Ba₂ZnGa₅ (Cmcm)
functional: r2SCAN meta-GGA
Ba 5p orbital occupancy per atom: 5.9
Ba 5p-band center vs. EF (occupied states): -13.68 eV
Zn 3d orbital occupancy per atom: 10
Zn 3d-band center vs. EF (occupied states): -7.39 eV
Ga 4s orbital occupancy per atom: 1.2
Ga 4s-band center vs. EF (occupied states): -6.10 eV

La₃CoGa₃ (C2/m)
functional: r2SCAN meta-GGA
La 5d orbital occupancy per atom: 2.2
La 5d-band center vs. EF (occupied states): -1.68 eV
La 4f orbital occupancy per atom: 0.1
La 4f-band center vs. EF (occupied states): -1.09 eV
Co 3d orbital occupancy per atom: 7.7
Co 3d-band center vs. EF (occupied states): -2.09 eV

La₂Ni₅Pt₅ (Pmmm)
functional: r2SCAN meta-GGA
La 5d orbital occupancy per atom: 2.2
La 5d-band center vs. EF (occupied states): -3.22 eV
La 4f orbital occupancy per atom: 0.2
La 4f-band center vs. EF (occupied states): -2.07 eV
Ni 3d orbital occupancy per atom: 8.8
Ni 3d-band center vs. EF (occupied states): -1.69 eV

La₂Au₅Al₈Si₂ (Cmmm)
functional: r2SCAN meta-GGA
Al 3p orbital occupancy per atom: 2.2
Al 3p-band center vs. EF (occupied states): -3.66 eV
Si 3p orbital occupancy per atom: 2.9
Si 3p-band center vs. EF (occupied states): -3.09 eV

Y₃Ni₂PdAl₃ (P6̄2m)
functional: r2SCAN meta-GGA
Y 4d orbital occupancy per atom: 2.2
Y 4d-band center vs. EF (occupied states): -2.13 eV
Ni 3d orbital occupancy per atom: 8.9
Ni 3d-band center vs. EF (occupied states): -1.84 eV
Pd 4d orbital occupancy per atom: 9.3
Pd 4d-band center vs. EF (occupied states): -3.93 eV

EuAl₂Se₂S₂ (Cccm)
functional: r2SCAN+rVV10
Eu 5d orbital occupancy per atom: 1.2
Eu 4f orbital occupancy per atom: 7.0
Eu 4f-band center vs. VBM (occupied states): -0.07 eV
Al 3p orbital occupancy per atom: 1.6
Se 4p orbital occupancy per atom: 4.6
Se 4p-band center vs. VBM (occupied states): -4.17 eV

K₃AcPu₂O₉ (C2)
functional: r2SCAN+U
Pu 6d orbital occupancy per atom: 1.6
Pu 6d-band center vs. VBM (occupied states): -3.38 eV
Pu 5f orbital occupancy per atom: 4.7
Pu 5f-band center vs. VBM (occupied states): -2.00 eV
O 2p orbital occupancy per atom: 4.6
O 2p-band center vs. VBM (occupied states): -2.30 eV

La₂CrAl₃ (R3̄m)
functional: r2SCAN meta-GGA
Al 3p orbital occupancy per atom: 2.1
Al 3p-band center vs. EF (occupied states): -2.55 eV